| crystal | symmetry | theory | result |
|---|---|---|---|
| Sc3Ru2Ge | P4/mmm | DFT-r2SCAN | Sc 3d partial density of states at the Fermi level per eV per Sc atom 0.32; Ru 4d partial density of states at the Fermi level per eV per Ru atom 0.26; Ge 4s partial density of states at the Fermi level per eV per Ge atom 0.013; Ge 4p partial density of states at the Fermi level per eV per Ge atom 0.22 |
| Ir3Te2Se4 | C2/m, no. 12 | DFT-r2SCAN | Ir 5d partial density of states at the Fermi level per eV per Ir atom 0.29; Te 5s partial density of states at the Fermi level per eV per Te atom 0.027; Te 5p partial density of states at the Fermi level per eV per Te atom 0.11; Se 4p partial density of states at the Fermi level per eV per Se atom 0.32 |
| titanium sulfide TiS | I41md, no. 109 | DFT-r2SCAN | Ti 3d partial density of states at the Fermi level per eV per Ti atom 0.095; S 3p partial density of states at the Fermi level per eV per S atom 0.003 |
| CaBe2Ge2-type ThCo2P2 | - | DFT-r2SCAN | Th 6d partial density of states at the Fermi level per eV per Th atom 0.21; Th 5f partial density of states at the Fermi level per eV per Th atom 0.16; Co 3d partial density of states at the Fermi level per eV per Co atom 0.32; P 3p partial density of states at the Fermi level per eV per P atom 0.16 |
| ordered Ta1.5Nb1.5Rh | Pmm2, no. 25 | DFT-r2SCAN | Ta 5d partial density of states at the Fermi level per eV per Ta atom 0.40; Nb 4d partial density of states at the Fermi level per eV per Nb atom 0.49; Rh 4d partial density of states at the Fermi level per eV per Rh atom 0.34 |
| bismuth iron palladium oxide Bi2FePd3O8 | P-1, no. 2 | r2SCAN+U | Bi 6s partial density of states at the Fermi level per eV per Bi atom 0.038; Bi 6p partial density of states at the Fermi level per eV per Bi atom 0.023; Fe 3d partial density of states at the Fermi level per eV per Fe atom 0.11; Pd 4d partial density of states at the Fermi level per eV per Pd atom 0.43; O 2p partial density of states at the Fermi level per eV per O atom 0.17 |
| titanium nickel silicide Ti6Ni16Si7 | Fm-3m, no. 225 | DFT-r2SCAN | Ti 3d partial density of states at the Fermi level per eV per Ti atom 0.87; Ni 3d partial density of states at the Fermi level per eV per Ni atom 0.50; Si 3p partial density of states at the Fermi level per eV per Si atom 0.28 |
| Ag2V3SeS6 | Amm2, no. 38 | DFT-r2SCAN | Ag 4d partial density of states at the Fermi level per eV per Ag atom 0.003; V 3d partial density of states at the Fermi level per eV per V atom 0.14; Se 4p partial density of states at the Fermi level per eV per Se atom 0.029; S 3p partial density of states at the Fermi level per eV per S atom 0.011 |
| strontium bismuth nickel oxide Sr2BiNiO6 | P21/c, no. 14 | r2SCAN+U | Sr 4d partial density of states at the Fermi level per eV per Sr atom 0.001; Bi 6s partial density of states at the Fermi level per eV per Bi atom 0.006; Bi 6p partial density of states at the Fermi level per eV per Bi atom 0.002; Ni 3d partial density of states at the Fermi level per eV per Ni atom 0.049; O 2p partial density of states at the Fermi level per eV per O atom 0.026 |
| La-Co-Pt compound La6Co2Pt | P-31m, no. 162 | r2SCAN+rVV10 | La 5d partial density of states at the Fermi level per eV per La atom 0.97; La 4f partial density of states at the Fermi level per eV per La atom 0.078; Co 3d partial density of states at the Fermi level per eV per Co atom 0.23; Pt 5d partial density of states at the Fermi level per eV per Pt atom 0.053 |
| Ca-Ir-Zn compound CaIr5Zn7 | Imm2, no. 44 | DFT-r2SCAN | Ca 3d partial density of states at the Fermi level per eV per Ca atom 0.33; Ir 5d partial density of states at the Fermi level per eV per Ir atom 0.86; Zn 3d partial density of states at the Fermi level per eV per Zn atom 0.020 |
| Mg-Ni-Al compound MgNi3Al9 | C2/m, no. 12 | DFT-r2SCAN | Ni 3d partial density of states at the Fermi level per eV per Ni atom 0.27; Al 3p partial density of states at the Fermi level per eV per Al atom 0.18 |
| Sn3Se3S | Cmcm, no. 63 | r2SCAN+rVV10 | Sn 5s partial density of states at the Fermi level per eV per Sn atom 0.27; Sn 5p partial density of states at the Fermi level per eV per Sn atom 0.15; Se 4p partial density of states at the Fermi level per eV per Se atom 0.41; S 3p partial density of states at the Fermi level per eV per S atom 0.36 |
| La-Ag-Al compound LaAg5Al2 | Immm, no. 71 | DFT-r2SCAN | La 5d partial density of states at the Fermi level per eV per La atom 0.87; La 4f partial density of states at the Fermi level per eV per La atom 0.10; Ag 4d partial density of states at the Fermi level per eV per Ag atom 0.059; Al 3p partial density of states at the Fermi level per eV per Al atom 0.61 |
| calcium zirconium platinum germanide Ca2ZrPt4Ge3 | P-4m2, no. 115 | DFT-r2SCAN | Ca 3d partial density of states at the Fermi level per eV per Ca atom 0.28; Zr 4d partial density of states at the Fermi level per eV per Zr atom 0.77; Pt 5d partial density of states at the Fermi level per eV per Pt atom 0.43; Ge 4s partial density of states at the Fermi level per eV per Ge atom 0.045; Ge 4p partial density of states at the Fermi level per eV per Ge atom 0.43 |
| francium zinc fluoride FrZn3F9 | P6/mmm, no. 191 | DFT-r2SCAN | Zn 3d partial density of states at the Fermi level per eV per Zn atom 0.50; F 2p partial density of states at the Fermi level per eV per F atom 0.36 |
| Rh2Al8Si | C2/m | DFT-r2SCAN | Rh 4d partial density of states at the Fermi level per eV per Rh atom 0.18; Al 3p partial density of states at the Fermi level per eV per Al atom 0.16; Si 3p partial density of states at the Fermi level per eV per Si atom 0.20 |
| Mg-Ni-Ga compound Mg2Ni3Ga4 | Fmmm, no. 69 | DFT-r2SCAN | Ni 3d partial density of states at the Fermi level per eV per Ni atom 0.72; Ga 4s partial density of states at the Fermi level per eV per Ga atom 0.070; Ga 4p partial density of states at the Fermi level per eV per Ga atom 0.42 |
| La8Sb3Te4Se | R-3m | r2SCAN+rVV10 | La 5d partial density of states at the Fermi level per eV per La atom 0.67; La 4f partial density of states at the Fermi level per eV per La atom 0.13; Sb 5s partial density of states at the Fermi level per eV per Sb atom 0.002; Sb 5p partial density of states at the Fermi level per eV per Sb atom 0.078; Te 5s partial density of states at the Fermi level per eV per Te atom 0.003; Te 5p partial density of states at the Fermi level per eV per Te atom 0.067 |
| tantalum chromium germanide Ta2Cr3Ge | P63/mmc, no. 194 | DFT-r2SCAN | Ta 5d partial density of states at the Fermi level per eV per Ta atom 0.30; Cr 3d partial density of states at the Fermi level per eV per Cr atom 0.35; Ge 4s partial density of states at the Fermi level per eV per Ge atom 0.005; Ge 4p partial density of states at the Fermi level per eV per Ge atom 0.078 |
| TiVCP | P63mc, no. 186 | DFT-r2SCAN | Ti 3d partial density of states at the Fermi level per eV per Ti atom 0.27; V 3d partial density of states at the Fermi level per eV per V atom 0.46; C 2p partial density of states at the Fermi level per eV per C atom 0.032; P 3p partial density of states at the Fermi level per eV per P atom 0.051 |
| Sc-Nb-Al compound Sc6NbAl5 | Immm, no. 71 | DFT-r2SCAN | Sc 3d partial density of states at the Fermi level per eV per Sc atom 0.65; Nb 4d partial density of states at the Fermi level per eV per Nb atom 1.33; Al 3p partial density of states at the Fermi level per eV per Al atom 0.25 |
| Ti-V-Ni compound Ti2V3Ni | R-3m, no. 166 | DFT-r2SCAN | Ti 3d partial density of states at the Fermi level per eV per Ti atom 0.74; V 3d partial density of states at the Fermi level per eV per V atom 0.94; Ni 3d partial density of states at the Fermi level per eV per Ni atom 0.52 |
| barium silver germanide BaAg4Ge2 | Cmmm, no. 65 | DFT-r2SCAN | Ba 5d partial density of states at the Fermi level per eV per Ba atom 0.48; Ag 4d partial density of states at the Fermi level per eV per Ag atom 0.055; Ge 4s partial density of states at the Fermi level per eV per Ge atom 0.061; Ge 4p partial density of states at the Fermi level per eV per Ge atom 0.54 |